Simulation summary

With r²SCAN, we obtain for CsOH [Pnma] a bulk modulus K of 22 GPa.